Simulation summary

At the PET-MAD-S 1.6 (machine-learned potential) level, YCuSi3 (yttrium copper silicide) in P2/m, monoclinic (remark: without LO-TO splitting) shows a highest Γ-point phonon frequency of 467 cm^-1.
At the MACE-MPA-0 (machine-learned potential) level, Tl2Te in P-3m1 (+3% biaxial strain in the (0001) plane) shows an elastic strain energy of 3.807 meV atom⁻¹ and a mean in-plane normal stress in the tension-positive convention of 0.532 GPa.
According to r2SCAN, Mg6Pd5Cu in Immm has a perceptual lightness L* of 85, an a* coordinate in CIELAB color space of 2, a CIE b* of 14 and a CIE 1976 a,b chroma of 14.
According to HSE06, interstitial O in a-Ge33.33O66.67 (arithmetic mean over sites, Fermi level at E_V, with respect to molecular O2) (remark: this method failed its lab check; a learned potential made the glass) has a formation energy in charge state +1 of -0.43 eV, a formation energy in charge state 0 of 1.16 eV, a formation energy in charge state -1 of 4.87 eV and a formation energy in charge state -2 of 7.87 eV.
At the r2SCAN level, KTa(AsO4)2 in C2/m shows an energy above hull (E_hull) of 2 meV atom⁻¹, a cohesive energy E_c of 5.10 eV/atom, a calculated density of 4.34 g cm⁻³ and an E_form (SOC) of -1.991 eV/atom.
At the r2SCAN level, La2Au3Ge (lanthanum gold germanide) in Pmm2, orthorhombic shows an absorption cross section per particle volume (C_abs/V) for a small sphere immersed in water, 400 to 700 nm of 21 μm²/μm³ and an absorption cross section per particle volume (C_abs/V) for a small sphere immersed in water, 700 to 1350 nm of 7.3 μm²/μm³.
At the r2SCAN+U level, NiScF6 (nickel scandium fluoride) in R-3, rhombohedral shows a √⟨u_c²⟩ of Ni at 298 K of 0.076 angstrom, an rms vibrational amplitude of nickel in a direction perpendicular to c at 298 K of 0.079 angstrom, a √⟨u_c²⟩ of Sc at 298 K of 0.079 angstrom, an rms vibrational amplitude of scandium in a direction perpendicular to c at 298 K of 0.084 angstrom, a √⟨u_c²⟩ of F at 298 K of 0.117 angstrom and an rms vibrational amplitude of fluorine in a direction perpendicular to c at 298 K of 0.113 angstrom.
According to r2SCAN, Ca2PdAg intermetallic in P21/m, monoclinic has an elastic stiffness C44 of 27.7 GPa, an elastic stiffness C55 of 17.6 GPa, an elastic stiffness C66 of 27.9 GPa, an elastic stiffness C15 of 5.1 GPa, an elastic stiffness C25 of -0.1 GPa and an elastic stiffness C35 of 1.2 GPa.
According to r2SCAN, La3YO6 (lanthanum yttrium oxide) in R-3, rhombohedral has a shear modulus μ of 46 GPa and a Young's modulus of elasticity of 122 GPa.
At the r2SCAN level, TiCrSb (titanium chromium antimonide) in Pnma, orthorhombic shows a 3d orbital population per Ti atom (occupied states) of 3.0, an E_F-referenced center of mass of the occupied Ti 3d partial DOS of -1.72 eV, a 3d orbital population per Cr atom (occupied states) of 5.1, an E_F-referenced center of mass of the occupied Cr 3d partial DOS of -2.20 eV, a 5s orbital population per Sb atom (occupied states) of 1.5 and an E_F-referenced center of mass of the occupied Sb 5s partial DOS of -10.77 eV.
According to r2SCAN, LaRh3Sb2 (lanthanum rhodium antimonide) in Pnma, orthorhombic has a bulk modulus B_0 of 128 GPa.
According to r2SCAN, La2Sc2O in P4/mmm has a V/N of 24.2 Å³/atom.
According to r2SCAN with HSE06 band edges, the S vacancy in chalcopyrite AGS in I-42d, tetragonal (Δμ at the growth limit of lowest defect ΔH_f) has a midgap formation energy of 1.58 eV.
According to r2SCAN+rVV10, C26H38N6S2 in P-1, triclinic has an average electron effective mass of 3.60 mₑ.
According to r2SCAN + SOC, holes in Sr3Sc2O6 in I4/mmm has a thermopower at room temperature for a doping level of 1e+18 cm⁻³ of 564 μV K⁻¹, a thermopower at room temperature for a doping level of 1e+19 cm⁻³ of 366 μV K⁻¹, a thermopower at room temperature for a doping level of 1e+20 cm⁻³ of 170 μV K⁻¹ and a thermopower at room temperature for a doping level of 1e+21 cm⁻³ of 53 μV K⁻¹.
According to r2SCAN, La2OS2 in Cmc21, orthorhombic has a ΔE(VB1–VB2) of 0.00 eV.
According to r2SCAN, Ca2Cu5Ga4 in Fmmm has an unscreened free-carrier plasma energy ħω_p of 4.20 eV, an unscreened plasma energy (minimum over polarisation directions) of 4.08 eV, an energy of the lowest-lying plasmon of 13.25 eV, a −Re(ε)/Im(ε) at a wavelength of 633 nm of 0.49, a total solar absorptance of an opaque surface of 35 % and a fraction of daylight transmitted by a 10-nm-thick film of 29 %.
At the r2SCAN+rVV10 and r2SCAN level, La4N2Se2Te in C2/m, monoclinic shows a Fröhlich polaron constant α of conduction electrons of 1.82, a polaron binding energy E_pol (electron) of 65 meV, an effective mass of the electron polaron of 1.1 mₑ and an average LO phonon energy of 34 meV.
At the r2SCAN level, Y2BiO2 (yttrium bismuth oxide) in I4/mmm, tetragonal shows an Y–O nearest-neighbor distance of 2.22 angstrom and an Y–Bi nearest-neighbor distance of 3.56 angstrom.
At the r2SCAN+rVV10 with HSE06 band edges level, Ba on Ag's site in BaAgTeF in P4/nmm (in the growth that favours it most) shows a midgap formation energy of 3.34 eV.
At the PBEsol + SOC level, L21 Au2HfIn shows a superconducting gap parameter Δ of 0.076 meV, a London penetration length of 43 nm, a SC coherence length (ξ) of 1600 nm, an electronic specific heat coefficient γ including electron-phonon enhancement of 4.1 mJ/(K² mol of formula units), a spin-summed density of states at the Fermi energy of 0.29 per eV per atom and a Drude plasma energy of 5.6 eV.
According to r2SCAN+rVV10, CsAgPaSe3 (cesium silver protactinium selenide) in Cmcm, orthorhombic has a largest spin magnetic moment in an atom-centered sphere of 1.00 Bohr magnetons.
At the r2SCAN level, P3SeY4 in I4/mmm, tetragonal shows a bulk modulus B_0 of 90 GPa.
According to r2SCAN, ScZr2AuN (scandium zirconium gold nitride) in P4/mmm, tetragonal has an imaginary part of the dielectric constant due to interband transitions at 0.5 eV of 16, an imaginary part of the dielectric constant due to interband transitions at 0.75 eV of 15, an imaginary part of the dielectric constant due to interband transitions at 1 eV of 23, an imaginary part of the dielectric constant due to interband transitions at 1.25 eV of 21, an imaginary part of the dielectric constant due to interband transitions at 1.5 eV of 17 and an imaginary part of the dielectric constant due to interband transitions at 2 eV of 22.